With r2SCAN + spin-orbit coupling, we obtain for holes in K2Cd(N3)4 [C2/m] a maximum S²σ/τ at room temperature of 15 ×10¹⁰ W/(m K² s), a maximum S²σ/τ at 600 K of 22 ×10¹⁰ W/(m K² s) and a maximum S²σ/τ at 900 K of 24 ×10¹⁰ W/(m K² s).